Simulation summary

AsBrHg3S4 (P63mc)
functional: r²SCAN
cell volume V (Z = 2): 468.9 Å³
volume per atom: 26.05 Å³

InGaAl2Sb4 (Cm)
functional: HSE
cell volume V: 489.4 Å³
number of atoms in the cell: 16

BrCu2I2Rb (Imm2)
functional: r2SCAN+rVV10
cell volume V: 375.1 Å³
number of atoms in the cell: 12

LaNbF7 (P-1)
functional: r2SCAN+rVV10
cell volume V (18 atoms): 247.5 Å³